First-principles data

HSE run on Ba2HfSnO6 (P-3m1) finished: total spin moment = 0.00 μB/formula unit